{"compound": "Ta2AsP", "space_group": "Imm2", "method": "PET-MAD-S 1.6 (machine-learned potential)", "unit cell volume (8 atoms) [Å³]": 132.1}
{"compound": "Ni2AlSi", "space_group": "P4/mmm", "method": "r2SCAN meta-GGA", "unit-cell volume (4 atoms) [Å³]": 45.12}
{"compound": "Ca5Si3", "space_group": "I4/mcm", "method": "r2SCAN meta-GGA", "volume of the unit cell (Z = 4) [Å³]": 862.4, "volume per atom [Å³]": 26.95}
{"compound": "CsCl-type LuPd", "space_group": "Pm-3m", "method": "BLYP", "volume of the unit cell [Å³]": 42.64, "number of atoms in the cell": 2}
{"compound": "Tl2Pb2Se3", "space_group": "C2/m", "method": "r2SCAN meta-GGA", "volume of the unit cell [Å³]": 444.6, "number of formula units Z": 2}
{"compound": "calcium ferrite-type MgAl2O4", "space_group": "Pnma", "method": "HSEsol", "cell volume [Å³]": 234.4, "number of formula units Z": 4}
{"compound": "lutetium fluoride", "space_group": "P6_3/mmc", "method": "PET-MAD-S 1.6 (machine-learned potential)", "volume of the conventional unit cell [Å³]": 87.63, "number of formula units Z": 2}
{"compound": "CaZrTi2O7", "space_group": "P-1", "method": "r2SCAN meta-GGA", "volume of the unit cell [Å³]": 507.3, "number of formula units Z": 4, "volume per atom [Å³]": 11.53}
{"compound": "Al4Se3S", "space_group": "P6_3mc", "method": "r²SCAN+rVV10", "unit-cell volume [Å³]": 387.0, "number of formula units Z": 2}
{"compound": "BiSbTe", "space_group": "P4/nmm", "method": "r2SCAN meta-GGA", "unit-cell volume (Z = 2) [Å³]": 185.1, "volume per atom [Å³]": 30.85}
{"compound": "BaFe5O7", "space_group": "P1", "method": "r²SCAN+U", "cell volume V (Z = 1) [Å³]": 168.5}
{"compound": "KInI2Br2", "space_group": "Cc", "method": "r²SCAN+rVV10", "unit cell volume [Å³]": 982.8, "number of atoms in the cell": 24, "volume per atom [Å³]": 40.95}